Calculated properties

r2SCAN+rVV10 and r2SCAN run on Sr2ZnSbAs [No. 36] finished: average electronic permittivity εel = 10.14